When IrSnTm (space group P-62m) is calculated with r2SCAN, the highest phonon energy is 24 meV. We ran r2SCAN on Pd₂SiY (space group Pnma) and found that its highest phonon energy is 43 meV. When Bi₂InTe₄ (space group R-3m) is calculated with PBEsol+SOC, the highest phonon energy is 16 meV. We ran r2SCAN on BDyNi₄ (space group P6/mmm) and found that its highest phonon energy is 79 meV. We ran r2SCAN on GeIr₂LaSi (space group I4mm) and found that its highest phonon energy is 48 meV. We ran r2SCAN on AlCoGa₄ (space group I4/mcm) and found that its highest phonon energy is 53 meV. We ran PBEsol+SOC on BaIn₂Pt (space group Cmcm) and found that its highest phonon energy is 19 meV.